Compound  Space group  Functional  Result
Ta2MoC3  C2/m  PET-MAD-S 1.6 (machine-learned potential)  cell volume (Z = 4) 259.8 Å³; volume per atom 10.83 Å³
NbSn<sub>2</sub>  #140  r2SCAN meta-GGA  unit cell volume (Z = 4) 269.6 Å³
AlIn<sub>2</sub>P<sub>3</sub>  #156  GFN1-xTB (tight binding)  volume of the unit cell (Z = 1) 147.7 Å³
M-type hexaferrite Fe<sub>12</sub>O<sub>19</sub>Sr  -  r2SCANh  unit cell volume 683.5 Å³; number of atoms in the cell 64